Calculated properties

BiSe2 (C2/m), n-type conduction by HSE06 + SOC => Seebeck coefficient (1e+18 cm⁻³ doping, 900 K) -117 μV K⁻¹, Seebeck coefficient (1e+19 cm⁻³ doping, 900 K) -242 μV K⁻¹, Seebeck coefficient (1e+20 cm⁻³ doping, 900 K) -143 μV K⁻¹
LaInWO6 (P-31c), n-type conduction by r2SCAN + SOC => Seebeck coefficient (1e+18 cm⁻³ doping, 900 K) -673 μV K⁻¹, Seebeck coefficient (1e+19 cm⁻³ doping, 900 K) -475 μV K⁻¹, Seebeck coefficient (1e+20 cm⁻³ doping, 900 K) -282 μV K⁻¹, Seebeck coefficient (1e+21 cm⁻³ doping, 900 K) -118 μV K⁻¹
Ge4TeSe3 (R3m), holes by HSE06 + SOC => Seebeck coefficient (1e+18 cm⁻³ doping, 900 K) -6 μV K⁻¹, Seebeck coefficient (1e+19 cm⁻³ doping, 900 K) 89 μV K⁻¹, Seebeck coefficient (1e+20 cm⁻³ doping, 900 K) 214 μV K⁻¹, Seebeck coefficient (1e+21 cm⁻³ doping, 900 K) 88 μV K⁻¹
Ag2SiTe3 (Cc), holes by HSE06 + SOC => Seebeck coefficient (1e+18 cm⁻³ doping, 900 K) 603 μV K⁻¹, Seebeck coefficient (1e+19 cm⁻³ doping, 900 K) 442 μV K⁻¹, Seebeck coefficient (1e+20 cm⁻³ doping, 900 K) 256 μV K⁻¹, Seebeck coefficient (1e+21 cm⁻³ doping, 900 K) 104 μV K⁻¹
ZnCN2 (I-42d), holes by HSE06 + SOC => Seebeck coefficient (1e+18 cm⁻³ doping, 900 K) 820 μV K⁻¹, Seebeck coefficient (1e+19 cm⁻³ doping, 900 K) 621 μV K⁻¹, Seebeck coefficient (1e+20 cm⁻³ doping, 900 K) 423 μV K⁻¹, Seebeck coefficient (1e+21 cm⁻³ doping, 900 K) 226 μV K⁻¹
β-BaHf(PO4)2, n-type conduction by HSE06 + SOC => Seebeck coefficient (1e+18 cm⁻³ doping, 900 K) -606 μV K⁻¹, Seebeck coefficient (1e+19 cm⁻³ doping, 900 K) -409 μV K⁻¹, Seebeck coefficient (1e+20 cm⁻³ doping, 900 K) -218 μV K⁻¹, Seebeck coefficient (1e+21 cm⁻³ doping, 900 K) -64 μV K⁻¹
AgBi3O2(PO4)2 (P1), holes by r2SCAN + SOC => Seebeck coefficient (1e+18 cm⁻³ doping, 900 K) 766 μV K⁻¹, Seebeck coefficient (1e+19 cm⁻³ doping, 900 K) 567 μV K⁻¹, Seebeck coefficient (1e+20 cm⁻³ doping, 900 K) 369 μV K⁻¹, Seebeck coefficient (1e+21 cm⁻³ doping, 900 K) 166 μV K⁻¹
Sc2Zr8O19 (P-4m2), holes by r2SCAN + SOC (remark: The holes are so heavy that they may hop rather than move in bands, which the calculation assumes) => Seebeck coefficient (1e+18 cm⁻³ doping, 900 K) 794 μV K⁻¹, Seebeck coefficient (1e+19 cm⁻³ doping, 900 K) 596 μV K⁻¹, Seebeck coefficient (1e+20 cm⁻³ doping, 900 K) 398 μV K⁻¹, Seebeck coefficient (1e+21 cm⁻³ doping, 900 K) 199 μV K⁻¹
Bi2Ge3Te6 (R-3m), n-type conduction by r2SCAN + SOC (remark: The undoped crystal's own electrons and holes change the coefficient by 10 μV/K or more up to 10¹⁹ per cm³ at 300 K, up to 10¹⁹ at 600 K and up to 10²⁰ at 900 K, and the second set's often at heavier doping and lower temperature too. Those values, of which some even have their sign reversed, hang on the gap, and on giving electrons and holes the same relaxation time. r2SCAN usually makes a gap too narrow. HSE06 gives these bands a gap of 0.19 eV) => Seebeck coefficient (1e+20 cm⁻³ doping, 900 K) -84 μV K⁻¹, Seebeck coefficient (1e+21 cm⁻³ doping, 900 K) -125 μV K⁻¹
ZnBe2Te3 (Cc), holes by HSE06 + SOC => Seebeck coefficient (1e+18 cm⁻³ doping, 900 K) 597 μV K⁻¹, Seebeck coefficient (1e+19 cm⁻³ doping, 900 K) 400 μV K⁻¹, Seebeck coefficient (1e+20 cm⁻³ doping, 900 K) 213 μV K⁻¹, Seebeck coefficient (1e+21 cm⁻³ doping, 900 K) 79 μV K⁻¹
Hg3SeS2 (Cmc21), electrons by r2SCAN + SOC (remark: The undoped crystal's own electrons and holes change the coefficient by 10 μV/K or more up to 10¹⁸ per cm³ at 300 K, up to 10¹⁹ at 600 K and up to 10¹⁹ at 900 K, and the second set's often at heavier doping and lower temperature too. Those values hang on the gap, and on giving electrons and holes the same relaxation time. r2SCAN can close a real gap. HSE06 gives these bands a gap of 0.23 eV) => Seebeck coefficient (1e+18 cm⁻³ doping, 900 K) -60 μV K⁻¹, Seebeck coefficient (1e+19 cm⁻³ doping, 900 K) -74 μV K⁻¹
AsOF3 (P1), holes by r2SCAN + SOC => Seebeck coefficient (1e+18 cm⁻³ doping, 900 K) 799 μV K⁻¹, Seebeck coefficient (1e+19 cm⁻³ doping, 900 K) 600 μV K⁻¹, Seebeck coefficient (1e+20 cm⁻³ doping, 900 K) 402 μV K⁻¹, Seebeck coefficient (1e+21 cm⁻³ doping, 900 K) 203 μV K⁻¹